Computed values

SnTiSe4 (P-42c) / revTPSS / unit cell volume: 351.3 Å³ / number of atoms in the cell: 12
tetragonal Li2In (No. 139) / optB88-vdW / unit cell volume: 113.5 Å³ / number of atoms in the cell: 6
FeVO3 (R3c) / PBEsol / unit cell volume (hexagonal axes): 289.4 Å³ / number of formula units Z: 6 / volume per atom: 9.648 Å³
monoclinic Ti3Nb2Mn5 (No. 12) / r2SCAN / unit cell volume (Z = 4): 602.8 Å³
tetragonal Zn2SeS (No. 115) / HSE06+D3 / unit cell volume (4 atoms): 82.64 Å³
monoclinic NaCuIn2Se4 (No. 5) / PBEsol / unit cell volume (16 atoms): 430.5 Å³
rhombohedral cobalt(III) oxide (No. 167) / HSE06 / unit cell volume (hexagonal axes): 251.1 Å³ / number of formula units Z: 6
monoclinic Sr2Te3Se3 (No. 8) / r2SCAN+rVV10 / unit cell volume: 461.3 Å³ / number of formula units Z: 2
orthorhombic AuCu2Cl3 (No. 36) / PBEsol / unit cell volume: 468.3 Å³ / number of formula units Z: 4 / volume per atom: 19.51 Å³
AlGeP (P3m1) / r2SCAN+rVV10 / unit cell volume: 127.4 Å³ / number of formula units Z: 2
tetragonal HfNi2Si2 (No. 139) / r2SCAN+rVV10 / unit cell volume: 132.5 Å³ / number of formula units Z: 2
orthorhombic cobalt phosphoselenide (No. 31) / MACE-MPA-0 (machine-learned potential) / unit cell volume: 90.23 Å³ / number of atoms in the cell: 6
LaMnCoSi2 (P4/nmm) / r2SCAN / unit cell volume: 173.3 Å³ / number of formula units Z: 2
monoclinic LaAlTa2O8 (No. 3) / PBE / unit cell volume (12 atoms): 148.9 Å³ / volume per atom: 12.41 Å³
monoclinic Hf2CoNi (No. 11) / PBEsol / unit cell volume: 123.1 Å³ / number of formula units Z: 2
tetragonal ditellurium bromide (No. 139) / rev-vdW-DF2 / unit cell volume: 488.6 Å³ / number of atoms in the cell: 12
Pt3Cu (R-3m) / r2SCAN / unit cell volume (hexagonal axes, Z = 3): 173.7 Å³
Ru4Mo3 (R-3m) / PET-OMat-S (machine-learned potential) / unit cell volume (hexagonal axes): 307.7 Å³ / number of atoms in the cell: 21
orthorhombic potassium uranate (No. 65) / MACE-MPA-0 (machine-learned potential) / unit cell volume: 307.2 Å³ / number of formula units Z: 2
rhombohedral lithium hexafluoroniobate (No. 148) / PBE / unit cell volume (hexagonal axes, Z = 3): 344.6 Å³ / volume per atom: 14.36 Å³
rhombohedral MgCdS2 (No. 160) / PET-MAD-S 1.6 (machine-learned potential) / unit cell volume (hexagonal axes): 287.9 Å³ / number of formula units Z: 3 / volume per atom: 24.00 Å³
tetragonal CdSc2O4 (No. 111) / r2SCAN / unit cell volume: 115.4 Å³ / number of formula units Z: 1 / volume per atom: 16.48 Å³
monoclinic C4H7I2NS2 (No. 9) / r2SCAN / unit cell volume (Z = 4): 1020 Å³
orthorhombic AgPtCuAl (No. 47) / PET-MAD-S 1.6 (machine-learned potential) / unit cell volume (4 atoms): 57.73 Å³